Calculated properties

| Formula | Space group | Method | Volume [Å³ per atom] |
|---|---|---|---|
| Cr4C3N | P-6m2 | DFT (r2SCAN) | 8.1 |